Simulation summary

Calculations on Ni5Cu7 in Cmmm with DFT (LDA) yield a total magnetic moment of 0.82 μB per formula unit. With DFT (PBEsol), we obtain for YLu₂SiC in Cmcm (remark: the magnetic order is undecided) a total magnetic moment of 0.72 μB/formula unit. Calculations on TaMgO₂N in Cc with r²SCAN+rVV10 yield a magnetic moment of 0.00 μB/formula unit. Calculations on Mn₂MgSrO₄ in I4̄2m with DFT (r2SCAN) yield a total magnetic moment of 0.00 μB/formula unit. With r²SCAN+rVV10, we obtain for Na2HgTe in Fm-3m a total spin moment per formula unit of 0.00 μB. With DFT (r2SCAN), we obtain for InAl3O6 in Pna21 a total magnetic moment of 0.00 μB per formula unit. Calculations on FeCdOTe in Cmmm with DFT (PBEsol) yield a magnetic moment of 0.00 μB/formula unit. With DFT (r2SCAN), we obtain for Cu2ZnO2 in P212121 a total spin moment per formula unit of 0.00 μB. Calculations on Ni₇Hf in P6̄m2 with DFT (r2SCAN) (remark: another spin order may be lower) yield a net magnetic moment of 2.32 μB/formula unit. Calculations on ThSr₄B₁₀C₁₀ in P4/m with DFT (PBEsol) yield a total magnetic moment of 0.00 μB/formula unit. Calculations on Al₈Cu₃Ni₂Co₃ in Pmm2 with SCAN (remark: another spin order may be lower) yield a magnetic moment of 1.97 μB per formula unit. Calculations on Cr₂ZnMgO₈ in C2/m with DFT (r2SCAN) yield a total magnetic moment of 0.00 μB per formula unit. With DFT (PBEsol), we obtain for CoYF₆ in R3̄ (remark: another spin order may be lower) a net moment of 4.0 μB/formula unit. Calculations on alpha-sodium aluminum dioxide with DFT (PBE) yield a net moment per formula unit of 0.00 μB. With DFT (r2SCAN), we obtain for ZnMgS₂ in Pna2₁ a total spin moment of 0.00 μB/formula unit. With DFT (LDA), we obtain for Fe6Al2B in P-62m a magnetic moment per formula unit of 11.85 μB. Calculations on TiHf₃N in Pm3̄m with DFT (r2SCAN) yield a net magnetic moment of 0.00 μB/formula unit. With DFT (r2SCAN), we obtain for SnFeCu₃S₅ in Cm a magnetic moment of 0.00 μB per formula unit. Calculations on Nb3Fe8Ga in R3m with DFT (r2SCAN) yield a net moment per formula unit of 15.97 μB. Calculations on Ge3P4 in P-43m with DFT (r2SCAN) yield a magnetic moment of 0.00 μB per formula unit. Calculations on Ti₃HfN₄ in Pm3̄m with DFT (r2SCAN) yield a magnetic moment per formula unit of 0.00 μB. Calculations on Cu₃Sr₂O₅ in Cmmm with r²SCAN+U yield a total magnetization per formula unit of 0.00 μ_B. Calculations on Co2CrS4 in I-42m with TM (remark: another spin order may be lower) yield a magnetic moment per formula unit of 2.70 μB. Calculations on W₃Ge₂ in P4/mmm with DFT (r2SCAN) yield a total magnetic moment of 0.00 μB per formula unit.